Computed values

[DFT-r2SCAN] LiCoNiSi in F-43m: formation enthalpy = -0.4 eV atom⁻¹
[DFT-r2SCAN] vulcanite cupric telluride: minimum ħω_p over polarizations = 0.68 eV, α_sol (flat surface) = 49 %, T_vis (daylight, 200 nm thick film) = 7 %, ratio of the second-largest to the largest principal plasma energy = 0.68, reflectance R at λ = 555 nm = 35 %, −ε′/ε″ (555 nm) = 0.00
[DFT-r2SCAN] Hg2AuPa in Fm-3m: maximum local moment m_max = 1.04 μ_B, saturation magnetization = 0.00 T, modulus of the electron spin polarization P(EF) = 0.0 %, energy gain of the FM state over the most stable alternative spin configuration = -22 meV per magnetic atom
[PET-OMAD-S (machine-learned potential)] RbO3Br in R3m, under biaxial strain of +1% in the (0001) plane: average volume per atom = 18 Å³ per atom
[DFT-r2SCAN] BeZn3S4 in Pm: formation enthalpy = -1.0 eV atom⁻¹
[PET-OMAD-S (machine-learned potential)] HfSiC2 in P3m1, at 4 GPa: average volume per atom = 13 Å³ per atom
[DFT-r2SCAN] anti-Th3P4-type Bi3Sm4 (remark: 4f moments left out): net magnetization = 0.4 μB/atom
[r2SCAN+U] Cr2AuLiO4 in P-3m1: calculated smallest direct gap = 1.85 eV
[r2SCAN+U] K2NiF4-type potassium tetrafluorocobaltate(II): formation enthalpy = -2.8 eV atom⁻¹
[DFT-r2SCAN] Ca9Rb2Se9 in P4/nmm: ρ = 3.03 g cm⁻³, E_hull (compound itself excluded from the hull) = 46 meV atom⁻¹, cohesion energy = 4.20 eV atom⁻¹, density of states at the Fermi level = 0.16 per eV per atom
[DFT-r2SCAN] niobium indium carbide MAX phase: average volume per atom = 16 Å³ per atom
[r2SCAN+rVV10] In4Cu3Sr8N5 in Immm: calculated band-gap energy = 0.0 eV
[DFT-r2SCAN] FeMnSi in P-3m1: maximum local moment m_max = 3.26 μ_B, saturation magnetization = 0.40 T, modulus of the electron spin polarization P(EF) = 31 %, energy gain of the FM state over the most stable alternative spin configuration = -48 meV per magnetic atom
[PET-OMat-S (machine-learned potential)] Sc2InN3 in I4/mmm, +1.5% biaxial strain in the (001) plane: average volume per atom = 12 Å³ per atom
[GFN1-xTB (tight binding)] InB3P4 in I-42m (remark: without LO-TO splitting): highest Γ-point phonon frequency = 633 cm⁻¹
[DFT-r2SCAN] AlBeNi3Si in Cmcm: average volume per atom = 10 Å³ per atom
[DFT-PBE] RhPd in Pmmn, m/n superlattice, m = 2, n = 2: calculated band-gap energy = 0.0 eV
[PBEsol+U+V (U and V by linear response)] Mn4AsBr5 in Cm, element: Mn: largest magnetic moment on any atom calculated with PBEsol+U+V = 4.43 μ_B
[rev-vdW-DF2] CrB-type nickel monoboride: mean density of states in a window of roughly ±0.2 eV centred on EF = 0.296 states/eV per atom, average Fermi velocity = 4.428 10⁵ m/s
[DFT-PBEsol] GaBa2Ge3F2 in P-4m2: net magnetization = 0.0 μB/atom
[r2SCANh] CdSr4O5 in I4/m: calculated smallest direct gap = 3.82 eV, ρ = 5.58 g cm⁻³, E_hull (compound itself excluded from the hull) = 19 meV atom⁻¹
[DFT-r2SCAN] BeNH (beryllium imide) in P4/nmm: ρ = 1.81 g cm⁻³, cohesion energy = 4.52 eV atom⁻¹
[DFT-r2SCAN] MgB2O4 in Ama2: high-frequency relative permittivity = 2.88, lowest optical phonon frequency ω_opt(Γ) = 130 cm⁻¹, frequency of the highest optical mode at the Γ point (LO–TO splitting included) = 1264 cm⁻¹
[PBE+D3] wurtzite boron monophosphide, at a pressure of 2 GPa: calculated band-gap energy = 1.0 eV; vs experimental value: BP (phase not stated) at ambient pressure: band gap = 2.1 eV (indirect, approximate)